Simulation summary

Calculations on WTe$_{2}$ (tungsten telluride) (space group P6$_{3}$/mmc, no. 194) with r2SCAN (remark: doubtful: it includes the strain energy of another functional's geometry) yield an E$_{f}$ of 0.02 eV/atom. In experiments on WTe2 (Pmn21), the formation enthalpy is -0.131 eV/atom (single crystal, 298.15 K, fluorine combustion calorimetry). With r2SCAN, we obtain for BaV$_{2}$O$_{6}$ (barium metavanadate) (space group C2/m, no. 12) a highest infrared-active longitudinal optical mode frequency of 1040 1/cm. Calculations on Ca$_{3}$GaN$_{3}$ (space group P6$_{3}$/m, no. 176) with r2SCAN yield a hydrostatic pressure coefficient of the energy gap of 22.3 meV/GPa, a calculated volume deformation potential of the band gap a$_{V}$ of -1.95 eV, a calculated dE_g^dir/d ln V of -2.34 eV and a bulk modulus under hydrostatic loading of 87.4 GPa. With HSE06, we obtain for a Sn substitutional on Ga in CoGaB$_{2}$O$_{6}$ (space group R$\bar{3}$, no. 148) (substituted fraction x = 1/4) (remark: doubtful: the cells may be in different spin or electronic states, so their differences needn't come from the stated change) a net spin magnetization integrated over the cell of 15 Bohr magnetons and a largest atomic spin magnetic moment of 3.238 Bohr magnetons. With N12-SX, we obtain for a neutral C vacancy in CsCuC2 (space group P42/mmc) (32-atom cell) (remark: doubtful: differences from other cells or methods may come from unequal k-meshes, smearings or other settings) a largest atomic spin magnetic moment of 0.782 Bohr magnetons. Calculations on CoNiCu (space group I4mm) with EAM (force field) yield a volume per atom of 11.3 Å^3/atom. With r²SCAN+rVV10, we obtain for Ag$_{5}$Br$_{4}$Cl$_{2}$ (space group C2/m, no. 12) a wavelength of the dip in R(λ) of 710 nm and a R$_{min}$ at the reflectivity dip of 7 %. With r²SCAN+rVV10, we obtain for KBr$_{2}$Cl (space group Cm, no. 8) an average electron effective mass of 1.00 m_e. With r²SCAN shifted to the HSE06 gap, we obtain for Rb2KHg2F7 (space group I4/mmm) a n$_{∞}$ of 1.56, an electronic dielectric constant of 2.42, a n at 589 nm of 1.58, a long-wavelength Δn of 0.001, a birefringence at 589 nm of 0.001 and an Abbe's number of 35. With HSE06, we obtain for a random alloy of CuAl0.25In0.75S2 (space group I-42d) a calculated VBM–CBM gap of 1.56 eV. With r2SCAN, we obtain for the (001) surface of SrRuO3 (space group C2221) (ending in half a plane of SrO over O and Ru) a surface energy γ of 1.43 J m-2. With r²SCAN + spin-orbit coupling, we obtain for Cu2MoS4 (space group P-42m) (remark: The undoped crystal's own electrons and holes change the coefficient by 10 μV/K or more up to 10¹⁸ per cm³ at 900 K, and the second set's often at heavier doping and lower temperature too. Those values hang on the gap, and on giving electrons and holes the same relaxation time. r2SCAN usually makes a gap too narrow. HSE06 gives these bands a gap of 1.82 eV) an intrinsic thermopower at 600 K of 110 μV K⁻¹ and an intrinsic thermopower at 900 K of 127 μV K⁻¹.